Simulation summary

Q: What does r2SCAN+rVV10 shifted to the HSE06 gap give for C₁₄H₁₀O₄N₂ in P-1?
A: The computed onset above band gap is 0.49 eV, the onset of direct absorption at 10 per μm is 3.59 eV, the direct absorption at 589 nm is 0.00 per μm and the efficiency of an ideal solar cell 0.5 μm thick by direct absorption is 1.9 %.

Q: What does r2SCAN shifted to the HSE06 gap give for ordered Ba₀.₅Sr₁.₅Sn in Pmc2₁?
A: The computed onset above band gap is 0.04 eV, the onset of direct absorption at 10 per μm is 1.43 eV, the direct absorption at 589 nm is 59 per μm and the efficiency of an ideal solar cell 0.5 μm thick by direct absorption is 17.9 %.

Q: What does r2SCAN+U shifted to the HSE06 gap give for CaVO3 in C2/c?
A: The computed onset above band gap is 1.09 eV, the onset of direct absorption at 10 per μm is 2.71 eV, the direct absorption at 589 nm is 0.078 per μm and the efficiency of an ideal solar cell 0.5 μm thick by direct absorption is 8.2 %.

Q: What does r2SCAN shifted to the HSE06 gap give for Be₂GeSiAs₄ in I-4?
A: The computed onset above band gap is 0.88 eV, the onset of direct absorption at 10 per μm is 2.85 eV, the direct absorption at 589 nm is 0.92 per μm and the efficiency of an ideal solar cell 0.5 μm thick by direct absorption is 12.1 %.

Q: What does r2SCAN+rVV10 shifted to the HSE06 gap give for 3R-ZrCl₂ in R3m?
A: The computed onset above band gap is 0.65 eV and the onset of direct absorption at 10 per μm is 2.16 eV.

Task: estimate the r2SCAN+U shifted to the HSE06 gap result for RbMn₃O₈ (rubidium manganese oxide) in C2/m.
Answer: computed onset above band gap 0.09 eV, onset of direct absorption at 10 per μm 0.96 eV and efficiency of an ideal solar cell 0.5 μm thick by direct absorption 26.8 %

Q: What does r2SCAN shifted to the HSE06 gap give for CeCdAsN in P4/nmm?
A: The computed onset above band gap is 0.06 eV, the onset of direct absorption at 10 per μm is 1.20 eV, the direct absorption at 589 nm is 39 per μm and the efficiency of an ideal solar cell 0.5 μm thick by direct absorption is 25.5 %.

Task: estimate the r2SCAN+U shifted to the HSE06 gap result for Ca3Mg2V3O12 in I41/acd.
Answer: computed onset above band gap 0.08 eV, onset of direct absorption at 10 per μm 5.32 eV, direct absorption at 589 nm 0.13 per μm and efficiency of an ideal solar cell 0.5 μm thick by direct absorption 10.7 %